First-principles data

## SiSe [Pnma]
r2SCAN+rVV10 results
calculated band gap: 0.20 eV

## MgZnTe2 [I-42d], Te vacancy, in the growth that favours it most
r2SCAN+rVV10 with HSE06 band edges results
remark: further charges may be stable
formation energy with Fermi level in mid gap: 2.79 eV

## lanthanum oxytelluride (La<sub>2</sub>O<sub>2</sub>Te) [I4/mmm], T/K = 600
r²SCAN results
frequency below which heat is carried in 100 nm grains (50%): 74 cm-1
frequency below which heat is carried in 100 nm grains (90%): 346 cm-1

## SrGa<sub>4</sub>Sn<sub>2</sub> [C2/c]
r²SCAN results
permittivity at 633 nm (ε1): -11
permittivity at 633 nm (ε2): 35

## K<sub>2</sub>Tl<sub>2</sub>Te<sub>2</sub>S [C2/m]
r2SCAN+rVV10 results
field gradient Vzz (K): 2.37 ×10²¹ V/m²
field gradient's asymmetry (K): 0.31
quadrupole coupling size (K): 3.46 MHz
highest NQR line (K): 1.76 MHz
field gradient Vzz (Tl): -18.4 ×10²¹ V/m²
field gradient's asymmetry (Tl): 0.97

## amorphous arsenic-tellurium-selenium (40 at.% As, 17 at.% Te and 43 at.% Se)
r2SCAN+rVV10 results
remark: a learned potential made the glass
mean Born charge (As): 1.47 e
mean Born charge (Se): -1.28 e
mean Born charge (Te): -0.29 e

## Y2Sc2O [P4/mmm], In substituting for Sc (12-fold site), 1 in 12
MS1 results
density of states within about 0.4 eV of the Fermi level: 0.956 states/eV per atom

## CoPd2Ag [P4/mmm]
r²SCAN results
states at the Fermi level per eV per atom of its element (Co 3d): 1.31
states at the Fermi level per eV per atom of its element (Pd 4d): 0.52
states at the Fermi level per eV per atom of its element (Ag 4d): 0.062